DFT results

YMnGe3 (P6_3/mmc, #194) / r2SCAN / average interband ε₂ between 800 and 2500 nm: 39
ordered MgP0.5As1.5 (Cmc2_1, #36) / HSE06 / me*: 0.44 m_e
MgCd3S3Se (P3m1) / HSE06 / minimum optical phonon frequency ω_min at the Γ point (imaginary modes negative): 34.03 1/cm
ThOSe (P4/nmm, #129), O self-interstitial / r²SCAN with HSE06 band edges (remark: further charges may be stable) / zero-phonon line energy E_ZPL for capture of a hole by the defect with charge -2: 1.24 eV / relaxation energy for hole capture in charge state -2: 0.47 eV / mean phonon energy ħω for hole capture at q = -2: 29 meV / Huang–Rhys factor (lower bound) for hole capture in the -2 charge state: 16.0 / classical barrier for nonradiative hole capture in charge state -2: 0.31 eV / vertical emission energy for radiative hole capture by the -2 state: 0.76 eV
BaMg2FeH8 (P-3m1) / r2SCAN / energy above the convex hull: 0.0 meV per atom / cohesive energy per atom: 2.84 eV atom⁻¹ / density ρ: 3.37 g/cm3
β-La2WO6 (P212121), interstitial H, in the growth that favours it most / r²SCAN with HSE06 band edges / formation energy at the VBM for charge state +1: -2.28 eV / formation energy at the VBM for charge state -1: 4.83 eV
Rb2ZnGeSe4 (I-42m, #121) / r²SCAN+rVV10 / specific heat cv at 298 K: 0.306 J/g·K
La2Rh2AsPO2 (P4mm, #99) / r2SCAN / ωp: 3.19 eV / rms Fermi velocity ⟨v_F²⟩^(1/2): 4.45 ×10⁵ m/s / ρ·λ: 22.5 ×10⁻¹⁶ Ω m² / smallest intraband plasma frequency: 0.26 eV / maximum plasma frequency: 3.91 eV / resistivity scaling figure of merit ρλ for the best axis: 15.0 ×10⁻¹⁶ Ω m²
ordered Ni5AlSe0.5S1.5 (Amm2, #38) / rev-vdW-DF2 / ΔEf: -0.5 eV atom⁻¹
HfZr2Fe4As4 (Pm, #6) / r2SCAN / ωp: 1.04 eV / rms Fermi velocity ⟨v_F²⟩^(1/2): 1.63 ×10⁵ m/s / ρ·λ: 80.0 ×10⁻¹⁶ Ω m² / smallest intraband plasma frequency: 0.76 eV / maximum plasma frequency: 1.20 eV / resistivity scaling figure of merit ρλ for the best axis: 62.6 ×10⁻¹⁶ Ω m²
Sr2TaNbO7 (Cm, #8), biaxially strained by -1.5% in the (001) plane / r2SCAN / a-axis length: 6.794 Å / unit-cell edge length b: 10.16 Å / lattice constant c: 5.749 Å / density ρ: 4.795 g/cm3 / mean distance to the closest neighbouring atom: 1.963 Å / minimum distance from Sr to its nearest neighbors: 2.415 Å
Ba2Sr6Ca (C2/m), (100) surface, 6.2 Å film / PBEsol (remark: doubtful) / density of states N(E) averaged over approximately EF ± 0.2 eV: 2.011 states/eV per atom
Y5NiS4 (C2/m) / r²SCAN+rVV10 (remark: 81% if the elements aren't told apart) / relative area of the most exposed facet family in the Wulff construction: 53 %
Ca2Au3InAl4 (P-4m2, #115) / r2SCAN / average QTAIM charge of Ca: 1.42 e / average QTAIM charge of Au: -2.61 e / average QTAIM charge of In: -0.64 e / average QTAIM charge of Al: 1.41 e
Fe2CoNi5 (Pbam) / r²SCAN + spin-orbit coupling / MCA constant: 0.052 MJ/m³ / magnetic anisotropy ΔE: 0.0035 meV per magnetic atom / μ₀H_a: 0.086 T / magnetic hardness parameter: 0.17 / upper limit of the energy product: 98 kJ/m³ / spin magnetization: 1.52 T
CaTe2O5 (C2/c, #15) / MACE-MPA-0+D3(BJ) (machine-learned potential) / minimum optical phonon frequency ω_min at the Γ point (imaginary modes negative): 28.81 1/cm